Simulation summary

rhombohedral AsGe3La8Te4 [R-3m] by r2SCAN+rVV10 → E_F-referenced center of mass of the occupied Ge 4p partial DOS -1.18 eV, number of 4s electrons per arsenic atom in filled states 1.5, E_F-referenced center of mass of the occupied As 4s partial DOS -10.31 eV, number of 4p electrons per arsenic atom in filled states 3.8, E_F-referenced center of mass of the occupied As 4p partial DOS -2.31 eV, number of 5s electrons per tellurium atom in filled states 1.6
tetragonal C8Re3U5 [P4/mbm] by r2SCAN → E_F-referenced center of mass of the occupied C 2p partial DOS -3.53 eV
cubic CFe16Si7U6 [Fm-3m] by r2SCAN → E_F-referenced center of mass of the occupied Si 3p partial DOS -3.77 eV, number of 2p electrons per carbon atom in filled states 2.9, E_F-referenced center of mass of the occupied C 2p partial DOS -2.53 eV
AuInAs2 [P2/m] by r2SCAN → E_F-referenced center of mass of the occupied As 4s partial DOS -11.08 eV, number of 4p electrons per arsenic atom in filled states 3.5, E_F-referenced center of mass of the occupied As 4p partial DOS -3.72 eV
La8AuAs3Te4 [R-3m] by r2SCAN+rVV10 → E_F-referenced center of mass of the occupied Te 5p partial DOS -3.59 eV
SrPdNpSe3 [P21/m] by r2SCAN+rVV10 → E_F-referenced center of mass of the occupied Se 4p partial DOS -3.06 eV
orthorhombic LaSbTe [Pnma] by r2SCAN+rVV10 → E_F-referenced center of mass of the occupied Sb 5p partial DOS -2.50 eV, number of 5s electrons per tellurium atom in filled states 1.6, E_F-referenced center of mass of the occupied Te 5s partial DOS -10.49 eV, number of 5p electrons per tellurium atom in filled states 4.5, E_F-referenced center of mass of the occupied Te 5p partial DOS -2.15 eV
Y8Sb3AsTe4 [R-3m] by r2SCAN+rVV10 → E_F-referenced center of mass of the occupied As 4s partial DOS -11.46 eV, number of 4p electrons per arsenic atom in filled states 4.0, E_F-referenced center of mass of the occupied As 4p partial DOS -3.36 eV, number of 5s electrons per tellurium atom in filled states 1.6, E_F-referenced center of mass of the occupied Te 5s partial DOS -12.66 eV, number of 5p electrons per tellurium atom in filled states 4.6
orthorhombic PuTe3 [Cmcm] by r2SCAN+rVV10 → E_F-referenced center of mass of the occupied Te 5p partial DOS -2.85 eV
trigonal As2Cs2PbS6 [P-3m1] by r2SCAN+rVV10 → E_F-referenced center of mass of the occupied As 4s partial DOS -10.67 eV, number of 4p electrons per arsenic atom in filled states 2.8, number of 3p electrons per sulfur atom in filled states 4.6, E_F-referenced center of mass of the occupied S 3p partial DOS -2.13 eV
La4BiSb2Te [P2/m] by r2SCAN+rVV10 → E_F-referenced center of mass of the occupied Te 5s partial DOS -11.96 eV, number of 5p electrons per tellurium atom in filled states 4.5, E_F-referenced center of mass of the occupied Te 5p partial DOS -3.72 eV
tetragonal AuCu2S4Si [I-42m] by r2SCAN → E_F-referenced center of mass of the occupied S 3p partial DOS -4.11 eV